## V3Ga in Fm-3m, #225
r2SCAN results
formation energy relative to the convex hull: 0.0 meV/atom
atomisation energy per atom: 4.49 eV per atom
D_calc: 6.62 g/cm3
experimental value: V3Ga (Pm-3n): density 6.64 g/cm³ (x-ray lattice parameters)

## Rb3Na3MgI8 in R-3m, #166
r2SCAN+rVV10 results
formation energy relative to the convex hull: 35 meV/atom
atomisation energy per atom: 2.78 eV per atom
D_calc: 3.67 g/cm3
formation enthalpy with spin-orbit coupling: -1.473 eV per atom

## C13H13N5S in P-1, #2
r2SCAN+rVV10 results
formation energy relative to the convex hull: 201 meV/atom
atomisation energy per atom: 4.94 eV per atom
D_calc: 1.41 g/cm3

## Ca2ThNpN4 in P2/m, #10
r2SCAN results
formation energy relative to the convex hull: 26 meV/atom
atomisation energy per atom: 5.76 eV per atom
D_calc: 7.81 g/cm3

## K2BaHgF6 in P21/c
r2SCAN results
formation energy relative to the convex hull: 69 meV/atom
atomisation energy per atom: 3.82 eV per atom
D_calc: 4.58 g/cm3
formation enthalpy with spin-orbit coupling: -2.866 eV per atom

## CaFe2O(BO3)2 in R32, #155
r2SCAN+U results
formation energy relative to the convex hull: 73 meV/atom
D_calc: 2.78 g/cm3

## RbKCu4P2 in I-4m2, #119
r2SCAN+rVV10 results
formation energy relative to the convex hull: 115 meV/atom
atomisation energy per atom: 3.37 eV per atom
D_calc: 3.84 g/cm3

## CsTlRhF6 in P312
r2SCAN results
formation energy relative to the convex hull: 60 meV/atom
atomisation energy per atom: 3.64 eV per atom
D_calc: 4.61 g/cm3
formation enthalpy with spin-orbit coupling: -2.129 eV per atom

## Ba2V3F10 in C2/m, #12
r2SCAN+U results
formation energy relative to the convex hull: 0.0 meV/atom
D_calc: 4.83 g/cm3

## K3Cu2NiF9 in C2, #5
r2SCAN+U results
formation energy relative to the convex hull: 10 meV/atom
D_calc: 4.01 g/cm3

## NaLi2YBi2 in P-3m1
r2SCAN results
formation energy relative to the convex hull: 0.0 meV/atom
atomisation energy per atom: 2.93 eV per atom
D_calc: 6.22 g/cm3
formation enthalpy with spin-orbit coupling: -0.756 eV per atom

## PuP2H8Cl6 in Fm-3m, #225
r2SCAN+rVV10 results
formation energy relative to the convex hull: 24 meV/atom
atomisation energy per atom: 3.06 eV per atom
D_calc: 2.90 g/cm3
formation enthalpy with spin-orbit coupling: -0.861 eV per atom

## La2CuIrO6 in C2/m, #12
r2SCAN results
formation energy relative to the convex hull: 36 meV/atom
atomisation energy per atom: 5.87 eV per atom
D_calc: 8.28 g/cm3
formation enthalpy with spin-orbit coupling: -2.294 eV per atom
atomization energy per atom with SOC: 5.80 eV per atom

## GaPuF6 in R-3m, #166
r2SCAN results
formation energy relative to the convex hull: 93 meV/atom
atomisation energy per atom: 4.87 eV per atom
D_calc: 4.89 g/cm3

## CsCl2 in I4/mmm, #139
r2SCAN+rVV10 results
formation energy relative to the convex hull: 28 meV/atom
atomisation energy per atom: 2.77 eV per atom
D_calc: 3.04 g/cm3

## Fe7GaAl4 in P-3m1
r2SCAN results
formation energy relative to the convex hull: 46 meV/atom
atomisation energy per atom: 4.33 eV per atom
D_calc: 6.27 g/cm3